Computed values

Task: estimate the PBEsol result for TiMn2Al [P4/mmm].
Answer: cell volume V 50.89 Å³ and number of formula units Z 1

Q: What does PET-OMat-S (machine-learned potential) give for Pb4Ge3Sn [R3m]?
A: The cell volume V (hexagonal axes) is 834.3 Å³ and the number of formula units Z is 3.

Q: What does PBEsol give for Ca3Re2O7 [I4/mmm]?
A: The cell volume V (Z = 2) is 295.2 Å³ and the volume per atom is 12.30 Å³.

Task: estimate the PBEsol result for WN [P63mc].
Answer: cell volume V 46.12 Å³, number of atoms in the cell 4 and volume per atom 11.53 Å³